* SrGa2Te4 [I422], holes: r²SCAN + spin-orbit coupling (remark: The undoped crystal's own electrons and holes change the coefficient by 10 μV/K or more up to 10¹⁸ per cm³ at 600 K and up to 10¹⁹ at 900 K, and the second set's often at heavier doping and lower temperature too. Those values, of which some even have their sign reversed, hang on the gap, and on giving electrons and holes the same relaxation time. r2SCAN usually makes a gap too narrow. HSE06 gives these bands a gap of 0.71 eV) peak thermoelectric power factor per relaxation time at 300 K for a thermopower magnitude of 100 μV/K or more 4.9 ×10¹⁰ W/(m K² s), peak thermoelectric power factor per relaxation time at 600 K for a thermopower magnitude of 100 μV/K or more 19 ×10¹⁰ W/(m K² s)
* Cs3PCl7 [P4/mbm, No. 127]: r²SCAN+rVV10 effective mass of electrons 10.00 m0
* FePd3Ge4 (iron palladium germanide) [Pm, No. 6], double counting: fixed, bands: r2scan, kelvin: 600: r²SCAN+DMFT at 600 K with a fixed double counting, paramagnetic charge gap of the paramagnetic DMFT solution 0.0 eV, maximum persistent local magnetic moment along one axis in the paramagnetic state (DMFT) 0.75 Bohr magnetons, highest DMFT-calculated instantaneous local moment along the quantization axis 1.84 Bohr magnetons
* RbBiBr4 (rubidium bismuth bromide) [C2/c, No. 15]: DFT-HSE06 calculated band gap 4.07 eV
* Hf2ZrSiC4 [P3m1, No. 156], indium dopant on a silicon site (In_Si), 1 in 4: DFT-r2SCAN calculated maximum gap around the Fermi energy 1.150 eV, calculated highest occupied to lowest unoccupied eigenvalue gap 0.000 eV
* K2HgSnTe4 (potassium mercury tin telluride) [I-42m, No. 121]: MACE-MPA-0 (machine-learned potential) stiffness matrix element C44 5.72 GPa, Poisson's ratio (Hill) 0.298, longitudinal sound speed in the polycrystalline material 2.171 km s⁻¹, polycrystalline transverse sound velocity 1.166 km s⁻¹, elastic-constant Debye temperature T_D 116.1 K
* Li3TiV2O6 (lithium titanium vanadium oxide) [P-1, No. 2]: r²SCAN+U d_NN(Ti–O) 1.95 Å, d_NN(V–O) 2.01 Å, d_NN(Li–O) 2.04 Å
* RhPtZnCd [Pmmm]: PBEsol+DMFT max. long-lived d moment (PM state) 0.043 Bohr magnetons, largest equal-time local magnetic moment of any d shell 1.055 Bohr magnetons, mass enhancement m*/m 1.099
* perovskite Mn2FeSbO6: r²SCAN+U electron effective mass m_e* at 9° from the (001) normal 1.8 m0, m_e* along b 3.8 m0, m_e* at 9° from a 3.9 m0
* Mn2N (manganese nitride) [C2/m, No. 12]: DFT-r2SCAN normalized volume derivative of the magnetic moment, (V/M)(dM/dV) 0.81, K 106 GPa
* CuPt2S4 (copper platinum sulfide) [P2/m, No. 10], hydrogen at an interstitial site (H_i): r²SCAN with HSE06 band edges transition level ε(+/0) measured from the VBM 0.89 eV, transition level ε(+/0) measured down from the CBM 0.01 eV
* Sc5Ga2As [Amm2]: DFT-r2SCAN scandium 3d density of states at the Fermi energy per eV per scandium atom 0.75, gallium 4s density of states at the Fermi energy per eV per gallium atom 0.006, gallium 4p density of states at the Fermi energy per eV per gallium atom 0.27, arsenic 4s density of states at the Fermi energy per eV per arsenic atom 0.004, arsenic 4p density of states at the Fermi energy per eV per arsenic atom 0.044
* Ag (111) [Fm-3m]/BaTe (100) [Fm-3m] stack: r²SCAN+rVV10 with HSE06 band edges (remark: this method failed a lab check: a barrier's change between two metals on one substrate) electron Schottky barrier 0.478 eV, hole Schottky barrier 1.57 eV
* Tl3Ce2NdS6 (thallium cerium neodymium sulfide) [C2/m, No. 12]: r²SCAN+rVV10 energy separation to the next valence band of the same spin 0.00 eV, energy separation between the spin-up and spin-down valence-band maxima 1.03 eV
* Zr-Mn-In compound ZrMnIn5 [P4/mmm, No. 123]: DFT-r2SCAN net magnetization 0.00 μ_B/atom
* Mn-Fe-Al compound MnFe2Al3 [Cmmm, No. 65]: DFT-r2SCAN DOS within ~0.4 eV of E_F 0.422 states/eV per atom, highest phonon frequency at q = 0 for the cell used in the calculation 376.7 1/cm, maximum local spin moment 3.158 Bohr magnetons
* Mg7Si4O14(OH)2 [C2, No. 5]: vdW-DF-cx bulk modulus B_0 137 GPa [experimental value: Mg1.75SiH0.5O4 (alloy, hydrous wadsleyite, Imma): bulk modulus = 153 GPa (single crystal, 298 K, K0' fixed at 4, X-ray diffraction)]
* Ru-Ir-Ga compound RuIrGa2 [P4/mmm, No. 123]: DFT-r2SCAN calculated density 13.17 g/cm^3, mean nearest-neighbor separation 2.607 Å, mean interatomic distance between iridium and its 8 nearest neighbouring atoms 2.607 Å, mean interatomic distance between ruthenium and its 8 nearest neighbouring atoms 2.607 Å
* 3R-NbS2: r²SCAN+rVV10 average Bader volume per Nb atom 12.6 Å³, average Bader volume per S atom 23.3 Å³
* Ca2PrSi4 (calcium praseodymium silicide) [Immm, No. 71]: DFT-r2SCAN calculated density 3.55 g/cm^3, formation energy with respect to competing phases 8 meV/atom, total density of states (TDOS) at E_F 0.38 per eV per atom
* LaInWO6 (lanthanum indium tungsten oxide) [P-31c, No. 163], hole carriers: HSE06 + spin-orbit coupling (remark: The holes are so heavy that they may hop rather than move in bands, which the calculation assumes) thermoelectric power at 600 K and a carrier density of 1e+18 cm⁻³ 842 μV K⁻¹, thermoelectric power at 600 K and a carrier density of 1e+19 cm⁻³ 644 μV K⁻¹, thermoelectric power at 600 K and a carrier density of 1e+20 cm⁻³ 446 μV K⁻¹, thermoelectric power at 600 K and a carrier density of 1e+21 cm⁻³ 251 μV K⁻¹
* Co-Ni-Pt compound Co4Ni4Pt [I4/mmm, No. 139]: DFT-r2SCAN Co local moment 2.02 Bohr magnetons, Ni local moment 0.76 Bohr magnetons, Pt local moment 0.35 Bohr magnetons
* ZnBeTe2 (zinc beryllium telluride) [Cm, No. 8], at 300 K: r²SCAN+rVV10 phonon frequency below which 50% of the heat is carried for a grain size of 100 nm 64 1/cm, phonon frequency below which 90% of the heat is carried for a grain size of 100 nm 115 1/cm
* TaB2 (10-11) [P6/mmm]/Gd2O3 (110) [Ia-3] interface: r²SCAN+rVV10 (remark: this method failed a lab check: work of separation) interfacial work of separation 1.35 J/m^2
* NbMoSSe3 [P3m1, No. 156]: DFT (LDA) (remark: doubtful: it includes the strain energy of another functional's geometry) ΔE_f -0.88 eV per atom
* Li2B10H10 [P6_422, No. 181], n-type conduction: HSE06 + spin-orbit coupling max. power factor/τ (T = 300 K) 5.5 ×10¹⁰ W/(m K² s), max. power factor/τ (T = 600 K) 5.8 ×10¹⁰ W/(m K² s), max. power factor/τ (T = 900 K) 5.5 ×10¹⁰ W/(m K² s)
* C8H13Br2NO4 [P2_1, No. 4]: r²SCAN+rVV10 C 2p orbital occupancy per atom 2.8, C 2p-band center vs. VBM (occupied states) -4.66 eV, H 1s orbital occupancy per atom 0.7, H 1s-band center vs. VBM (occupied states) -4.94 eV, O 2p orbital occupancy per atom 4.4, O 2p-band center vs. VBM (occupied states) -3.24 eV
* orthorhombic Mn2B [Fddd, No. 70], (1 1 1) surface, Mn termination above 2 Mn: DFT-r2SCAN E_vac − E_F 4.11 eV
* Mg2Cd2ZnTe5 (magnesium cadmium zinc telluride) [R3m, No. 160]: DFT-PBEsol reciprocal of the direction-averaged inverse hole effective mass 0.244 m0, Voigt–Reuss–Hill shear modulus 14.00 GPa, Young's modulus E in the Hill approximation 37.66 GPa, stiffness matrix element C11 62.53 GPa, stiffness matrix element C12 30.72 GPa
* Ba2GaSbO [P2_1/m, No. 11], at 300 K: r²SCAN+rVV10 intragrain lattice thermal conductivity along a for a grain size of 100 nm 1.5 W/(m K), b-axis κ_ph within one 100 nm crystallite 2.4 W/(m K), lattice thermal conductivity along the c axis within a single 100 nm grain 1.3 W/(m K)
* MgGa2HfO6 (magnesium gallium hafnium oxide) [R3, No. 146], +1.2% uniaxial strain along [11-20]: DFT-PBEsol frequency of the lowest Γ-point optical mode (negative values denote imaginary frequencies) 139.2 1/cm, one-third of the trace of the high-frequency dielectric tensor 4.326, orientationally averaged refractive index in the long-wavelength limit 2.080
* Tm-Zn compound Tm6Zn23 [Fm-3m, No. 225]: DFT-r2SCAN average volume per atom 16.6 Å³ per atom